DFT results

Crystal, Symmetry, Method, Remark, Result
CdZnS2, No. 26, DFT (r2SCAN), signs depend on the cell's orientation, SHG coefficient d33 13.9 pm/V; SHG coefficient d32 -6.54 pm/V; SHG coefficient d31 -4.81 pm/V
defect chalcopyrite HgIn2Se4, -, DFT (r2SCAN), signs depend on the cell's orientation, SHG coefficient d14 63.3 pm/V; SHG coefficient d31 -8.74 pm/V